DFT results

Cs2NaNpCl6 (space group I4/m) by r²SCAN+rVV10 -> Np local moment 3.67 Bohr magnetons
C10H16N2O8Pd (space group P1, no. 1) by GW (G0W0@r²SCAN) -> calculated direct gap Eg,dir 5.524 eV
TaNb2VN (space group P4/mmm) by DFT (r2SCAN) -> density of states at the Fermi level with spin-orbit coupling 0.42 per eV per atom, cohesive energy per atom with spin-orbit coupling (SOC) 6.54 eV atom⁻¹
C7H3NO6U (space group P212121, no. 19) by hybrid DFT (HSE06) -> calculated direct gap Eg^dir 4.69 eV, calculated fundamental gap including spin–orbit effects 4.44 eV, calculated min. direct gap (incl. SOC) 4.45 eV
RbTlMoBr6 (space group P-31c, no. 163) by r²SCAN+U+rVV10 -> conduction-band effective mass parallel to the ab plane 5.3 m0, conduction-band effective mass along c 5.4 m0
ZrTi2ZnC (space group P4/mmm, no. 123) by DFT (r2SCAN) -> rigidity modulus 105 GPa, Young's modulus E 254 GPa, Poisson's ratio 0.22, density 5.61 g/cc, bulk modulus under hydrostatic loading 149 GPa, universal anisotropy factor AU 0.30
ScZrGe2 (space group Amm2, no. 38) by DFT (r2SCAN) -> perceptual lightness L* 74, CIELAB a* (+ red, − green) 1, b* 4, CIE 1976 a,b chroma 4
Nb4ZnAlC2 (space group P-6m2, no. 187), phosphorus substituting for carbon (P_C), 1 of 8 replaced by hybrid DFT (HSE06) -> ΔE_sub 1.6 eV